Simulation summary

According to LDA, cubic Ca-Au compound CaAu₅ (F-43m, No. 216) has a unit cell volume (Z = 4) of 445.5 Å³.
According to r2SCAN, orthorhombic LiCeHf₂N₄ (lithium cerium hafnium nitride) (Cmcm, No. 63) has a unit-cell volume (Z = 4) of 382.7 Å³.
According to r2SCAN, orthorhombic Ba-Ag-In compound Ba₂Ag₂In (Immm, No. 71) has a unit-cell volume (Z = 2) of 315.9 Å³.
According to HSE06, tetragonal CsPbI₃ (cesium lead iodide) (I4/mcm, No. 140) has a cell volume V of 995.1 Å³ and a number of formula units Z of 4.
At the MACE-MPA-0 (machine-learned potential) level, monoclinic Ge₇Si₅ (Cm, No. 8) shows a cell volume of 530.6 Å³, a number of formula units Z of 2 and a volume per atom of 22.11 Å³.
At the HSE06 level, Sc4Ag2HgAl (R-3m) shows a volume of the unit cell (hexagonal axes) of 491.1 Å³ and a number of atoms in the cell of 24.
According to PET-OMat-S (machine-learned potential), cubic KCdF3 (Pm-3m) has a unit cell volume of 89.24 Å³ and a number of formula units Z of 1.
According to r2SCAN, NaLi(O2)2 (C2) has a unit cell volume (12 atoms) of 137.2 Å³ and a volume per atom of 11.43 Å³.
According to TM, orthorhombic W-Cu compound WCu₃ (Immm, No. 71) has a cell volume of 99.82 Å³ and a number of formula units Z of 2.
According to PET-OMAD-S (machine-learned potential), AgHg2InSe2S2 (P1) has a conventional cell volume of 419.5 Å³, a number of formula units Z of 2 and a volume per atom of 26.22 Å³.
According to r2SCAN, tetragonal Ti-Al-Ir-Co compound TiAlIr₂Co₈ (P-4m2, No. 115) (remark: doubtful) has a conventional cell volume of 144.9 Å³ and a number of atoms in the cell of 12.
At the LDA level, IrPbTe4 (P2/m) shows a unit cell volume (Z = 1) of 162.6 Å³.